{"formula": "AgAuO2", "sg": "#53", "xc": "MACE-MPA-0 (machine-learned potential)", "remark": "doubtful: it relaxed to a cell whose proportions differ from the given one's by over 8%", "volume of the conventional unit cell [Å³]": 123.7, "number of atoms in the cell": 8}
{"formula": "Zn8Ni4Y", "sg": "#139", "xc": "r2SCAN meta-GGA", "volume of the unit cell (26 atoms) [Å³]": 357.0}
{"formula": "GaAgGeSe4", "sg": "#82", "xc": "r2SCAN meta-GGA", "cell volume [Å³]": 357.0, "number of formula units Z": 2}
{"formula": "SrAc2S2F4", "sg": "I4/mmm", "xc": "r2SCAN+rVV10", "cell volume [Å³]": 345.6, "number of atoms in the cell": 18, "volume per atom [Å³]": 19.20}
{"formula": "Ag6Ti2ZrHf3", "sg": "#35", "xc": "r2SCAN meta-GGA", "unit cell volume [Å³]": 447.2, "number of formula units Z": 2}
{"formula": "Cu8Ba8O19", "sg": "#1", "xc": "r2SCAN meta-GGA", "unit cell volume (35 atoms) [Å³]": 515.2}
{"formula": "lutetium orthoborate (LuBO3)", "sg": "#144", "xc": "r2SCAN meta-GGA", "volume of the conventional unit cell [Å³]": 465.3, "number of atoms in the cell": 45, "volume per atom [Å³]": 10.34}
{"formula": "In3ScN4", "sg": "#215", "xc": "SCAN+rVV10", "volume of the conventional unit cell [Å³]": 121.5, "number of formula units Z": 1}
{"formula": "YLaSe3", "sg": "#63", "xc": "r2SCAN meta-GGA", "volume of the conventional unit cell (20 atoms) [Å³]": 554.4}
{"formula": "SnIn10S14", "sg": "#6", "xc": "r2SCAN meta-GGA", "unit cell volume [Å³]": 597.2, "number of atoms in the cell": 25, "volume per atom [Å³]": 23.89}
{"formula": "HfCo2Si2", "sg": "I4/mmm", "xc": "r2SCAN meta-GGA", "volume of the conventional unit cell (10 atoms) [Å³]": 130.7}
{"formula": "Ta2CN", "sg": "#156", "xc": "r2SCAN meta-GGA", "unit cell volume [Å³]": 53.90, "number of atoms in the cell": 4}
{"formula": "Mo2SeTe3", "sg": "P3m1", "xc": "optB88-vdW", "unit cell volume [Å³]": 152.7, "number of formula units Z": 1}
{"formula": "chalcopyrite CuGaSe2", "sg": "I-42d", "xc": "DFT (PBEsol)", "unit cell volume (16 atoms) [Å³]": 347.4}
{"formula": "RaSr2O6", "sg": "#12", "xc": "r2SCAN meta-GGA", "volume of the unit cell [Å³]": 275.4, "number of formula units Z": 2}
{"formula": "BiRbK2Br6", "sg": "#225", "xc": "r2SCAN meta-GGA", "conventional cell volume [Å³]": 1763, "number of formula units Z": 4}
{"formula": "MoW3GeSi7", "sg": "#107", "xc": "DFT (PBEsol)", "volume of the unit cell [Å³]": 324.8, "number of formula units Z": 2, "volume per atom [Å³]": 13.53}
{"formula": "PdAgO2", "sg": "Pmna", "xc": "MACE-MPA-0 (machine-learned potential)", "unit cell volume [Å³]": 112.2, "number of atoms in the cell": 8}
{"formula": "AlAuTe2", "sg": "#166", "xc": "PET-OMAD-S (machine-learned potential)", "volume of the conventional unit cell (hexagonal axes, Z = 3) [Å³]": 282.3}
{"formula": "SnPdLu", "sg": "#216", "xc": "r2SCAN meta-GGA", "volume of the conventional unit cell [Å³]": 276.8, "number of atoms in the cell": 12}
{"formula": "Ba3Si2B6O16", "sg": "P-1", "xc": "r2SCAN meta-GGA", "conventional cell volume [Å³]": 310.2, "number of formula units Z": 1}
{"formula": "ZnCuYAs2", "sg": "#156", "xc": "HSEsol", "unit cell volume [Å³]": 95.40, "number of atoms in the cell": 5}
{"formula": "MgAlO5P", "sg": "#12", "xc": "r2SCAN meta-GGA", "conventional cell volume (Z = 4) [Å³]": 362.9}
{"formula": "K2Pb2Ge2O7", "sg": "P-3", "xc": "HSE06 hybrid DFT", "unit cell volume (13 atoms) [Å³]": 234.4}